r2SCAN+rVV10 gives a film of Pt(111) on Pt3Ge2(001) an ideal work of separation (W_sep) of 2.92 J m⁻², a shortest film–substrate distance of 2.35 angstrom and a ΔΦ (film relative to the substrate) of 0.946 eV. r²SCAN predicts that tetragonal copper chromium sulfide Cu3CrS4 in I-42m has an Im ε_inter at ħω = 0.5 eV of 21, an Im ε_inter at ħω = 0.75 eV of 11, an Im ε_inter at ħω = 1 eV of 16, an Im ε_inter at ħω = 1.25 eV of 18, an Im ε_inter at ħω = 1.5 eV of 14 and an Im ε_inter at ħω = 2 eV of 7.7. optB88-vdW predicts that Li2GeO3 in Cmc21 has a polycrystalline shear modulus G of 42.6 GPa, an isotropic modulus of elasticity E of 107 GPa, an isotropic Poisson's ratio of 0.258, a C11 of 131 GPa, a C12 of 46.9 GPa and a C13 of 47.2 GPa. r2SCAN+rVV10 with HSE06 band edges gives the hydrogen interstitial in stannite-type Cu2HgSiTe4 a trap level Et − Ev (+1/-1) of 0.40 eV and a trap depth Ec − Et (+1/-1) of 0.44 eV.